Calculated properties

We ran r²SCAN on NbVPd2 (P4/mmm) and found that its elastic constant (C11) is 328 GPa, its elastic constant (C12) is 47.1 GPa, its elastic constant (C13) is 141 GPa, its elastic constant (C33) is 298 GPa, its elastic constant (C44) is 114 GPa and its elastic constant (C66) is 29.9 GPa.
When BaAu4Al4 (I4/m) is calculated with r²SCAN, the elastic constant (C16) is 6.7 GPa.
When Y3Mg2Zn2 (C2/m) is calculated with r²SCAN, the elastic constant (C11) is 109 GPa, the elastic constant (C12) is 28.0 GPa, the elastic constant (C13) is 22.5 GPa, the elastic constant (C22) is 91.2 GPa, the elastic constant (C23) is 37.1 GPa and the elastic constant (C33) is 87.5 GPa.
When Y3Sc2Ru2 (C2/m) is calculated with r²SCAN, the elastic constant (C11) is 77.4 GPa, the elastic constant (C12) is 59.6 GPa, the elastic constant (C13) is 40.2 GPa, the elastic constant (C22) is 99.3 GPa, the elastic constant (C23) is 48.7 GPa and the elastic constant (C33) is 100 GPa.
When Sc6AuZn5 (Cmmm) is calculated with r²SCAN, the elastic constant (C44) is 71.5 GPa, the elastic constant (C55) is 73.1 GPa and the elastic constant (C66) is 25.4 GPa.
When Ba6Bi3O2 (I4/mmm) is calculated with r2SCAN+rVV10, the elastic constant (C11) is 46.7 GPa, the elastic constant (C12) is 34.0 GPa, the elastic constant (C13) is 22.1 GPa, the elastic constant (C33) is 60.5 GPa, the elastic constant (C44) is 12.6 GPa and the elastic constant (C66) is 26.4 GPa.
We ran r2SCAN+rVV10 on C8H7EuO9S (P-1) and found that its elastic constant (C24) is 1.5 GPa, its elastic constant (C25) is 4.3 GPa, its elastic constant (C26) is 8.8 GPa, its elastic constant (C34) is 0.7 GPa, its elastic constant (C35) is 21.2 GPa and its elastic constant (C36) is -0.1 GPa.
We ran r2SCAN+rVV10 on Ge2AsTe3 (Immm) and found that its elastic constant (C11) is 91.8 GPa, its elastic constant (C12) is 16.2 GPa, its elastic constant (C13) is 72.7 GPa, its elastic constant (C22) is 146 GPa, its elastic constant (C23) is 11.8 GPa and its elastic constant (C33) is 98.4 GPa.
We ran r²SCAN on Cu3In3O8 (P21/c) and found that its elastic constant (C11) is 302 GPa, its elastic constant (C12) is 118 GPa, its elastic constant (C13) is 114 GPa, its elastic constant (C22) is 206 GPa, its elastic constant (C23) is 103 GPa and its elastic constant (C33) is 190 GPa.
When KMnF4·H2O (C2/c) is calculated with r2SCAN+U, the elastic constant (C46) is -3.9 GPa.
When AgCr5S8 (P21/m) is calculated with r²SCAN, the elastic constant (C46) is 0.2 GPa.
We ran r²SCAN on Ba4Sn2O (P2_1/m) (remark: elastically unstable) and found that its elastic constant (C11) is 47.9 GPa, its elastic constant (C12) is 8.5 GPa, its elastic constant (C13) is 14.5 GPa, its elastic constant (C22) is 31.7 GPa, its elastic constant (C23) is 11.8 GPa and its elastic constant (C33) is 45.6 GPa.